Calculated properties

RaSrSe2 in R-3m; r2SCAN + spin-orbit coupling; SOC-induced split-off energy of the valence band 0.46 eV; valence-band spin-splitting energy 0.00 meV; valence-band spin-splitting strength αv 0.00 eV Å; spin splitting ΔCB 0.00 meV; conduction band spin splitting parameter αc 0.00 eV Å
La7Mo7O30 in R-3; r2SCAN+U; dω_max/dP 2.6 cm-1/GPa; Grüneisen parameter of the highest-frequency mode 0.34; minimum Grüneisen coefficient of vibrational modes with wavenumbers of at least 50 cm-1 0.12; modulus of volume elasticity 113 GPa